Calculated properties

1. LiMoO$_{2}$ [P$\bar{1}$]: HSE06 volume of the unit cell 145.6 Å³, number of atoms in the cell 16, volume per atom 9.100 Å³
2. SnPb$_{6}$GeSe$_{8}$ [Cm]: r2SCAN+rVV10 conventional cell volume 976.8 Å³, number of formula units Z 2
3. W$_{4}$SiC [P4/mcc]: PBEsol volume of the conventional unit cell (Z = 2) 156.7 Å³, volume per atom 13.05 Å³
4. HfTa2SnSe8 [P2/m]: rev-vdW-DF2 volume of the unit cell (12 atoms) 293.5 Å³
5. Ni$_{6}$TiSi$_{4}$ [P$\bar{6}$m2]: MACE-MPA-0 (machine-learned potential) unit-cell volume 132.2 Å³, number of formula units Z 1, volume per atom 12.02 Å³
6. RbFe$_{4}$Ni$_{3}$As$_{2}$ [R$\bar{3}$m]: r²SCAN volume of the conventional unit cell (hexagonal axes) 482.4 Å³, number of formula units Z 3
7. BiMoO4 [P-1]: r2SCAN+rVV10 unit-cell volume 617.8 Å³, number of formula units Z 8
8. BeZn3O4 [I-42m]: WC unit cell volume 165.2 Å³, number of formula units Z 2